Simulation summary

Task: estimate the DFT-r2SCAN result for Ga2CoMn (space group I4/mmm).
Answer: unit cell volume 105.2 Å³ and number of atoms in the cell 8

Q: What does DFT-r2SCAN give for PtIrTi4 (space group P4/mmm)?
A: The unit cell volume is 93.26 Å³ and the number of atoms in the cell is 6.